DFT results

According to DFT (r2SCAN), barium tetraborate (P2/c) has a unit cell volume (24 atoms) of 301.4 Å³.

At the DFT-PBEsol level, IrHf2Si2 (Immm) shows a unit cell volume of 160.3 Å³, a number of atoms in the cell of 10 and a volume per atom of 16.03 Å³.

At the r2SCAN+D3(BJ)-ATM level, Ti2LuYN2O4 (C2) shows a unit cell volume (20 atoms) of 225.7 Å³ and a volume per atom of 11.29 Å³.

According to DFT (r2SCAN), BaZnAuGa2 (Imm2) has a unit cell volume (Z = 2) of 223.9 Å³.

At the DFT (r2SCAN) level, NbZr3C2N2 (R-3m) shows a unit cell volume (hexagonal axes) of 290.3 Å³, a number of atoms in the cell of 24 and a volume per atom of 12.10 Å³.

According to r2SCANh, In4AsP3 (Amm2) has a unit cell volume of 419.2 Å³, a number of formula units Z of 2 and a volume per atom of 26.20 Å³.

At the PET-OMat-S (machine-learned potential) level, Al2AuZr2 (P4/mbm) shows a unit cell volume of 189.7 Å³ and a number of formula units Z of 2.

According to PET-OMat-S (machine-learned potential), Sn5CaTe6 (C2/m) has a unit cell volume (24 atoms) of 794.8 Å³ and a volume per atom of 33.12 Å³.

At the DFT-PBE level, ZnCuMg2O4 (P4mm) shows a unit cell volume (Z = 1) of 78.18 Å³ and a volume per atom of 9.772 Å³.

At the optB88-vdW level, PdZrBa2O6 (Fm-3m) shows a unit cell volume of 563.0 Å³ and a number of formula units Z of 4.

According to r2SCAN+rVV10, AlIn4AgSe8 (P-42m) has a unit cell volume of 387.8 Å³ and a number of formula units Z of 1.

At the r2SCAN+U level, barium nickel tungstate (Fm-3m) shows a unit cell volume of 528.8 Å³ and a number of formula units Z of 4.

At the DFT (r2SCAN) level, VZr2N3 (C2/m) shows a unit cell volume (12 atoms) of 136.6 Å³.

According to WC, rock-salt germanium(II) sulfide (Fm-3m) has a unit cell volume (8 atoms) of 155.3 Å³ and a volume per atom of 19.41 Å³.

According to DFT (LDA), TlYS2 (R-3m) has a unit cell volume (hexagonal axes, 12 atoms) of 290.1 Å³.

According to DFT (r2SCAN), RuTcSc2 (Fm-3m) has a unit cell volume (16 atoms) of 265.3 Å³.

According to DFT-PBEsol, Zn2GePbP4 (I-4) has a unit cell volume of 345.0 Å³ and a number of atoms in the cell of 16.

According to r2SCAN+rVV10, BiSb2Te3 (P-3m1) has a unit cell volume (Z = 2) of 399.2 Å³.

According to PET-MAD-S 1.6+D3(BJ) (machine-learned potential), Ga3InTeSe2S (Pm) has a unit cell volume of 421.2 Å³ and a number of formula units Z of 2.

According to CHGNet 0.3.0 (machine-learned potential), thortveitite-type dicalcium diarsenate has a unit cell volume of 332.6 Å³, a number of formula units Z of 2 and a volume per atom of 15.12 Å³.

According to PET-OMAD-S (machine-learned potential), anatase-type ZrO2 (I41/amd) has a unit cell volume of 169.9 Å³, a number of formula units Z of 4 and a volume per atom of 14.16 Å³.

At the DFT (r2SCAN) level, CoZn12Cd3Se16 (I-43m) shows a unit cell volume (Z = 2) of 1518 Å³.

According to MACE-MPA-0 (machine-learned potential), Pt4Cu (Fmmm) has a unit cell volume of 299.4 Å³, a number of atoms in the cell of 20 and a volume per atom of 14.97 Å³.

At the DFT-PBEsol level, NiRu3 (P-6m2) shows a unit cell volume (Z = 1) of 50.95 Å³.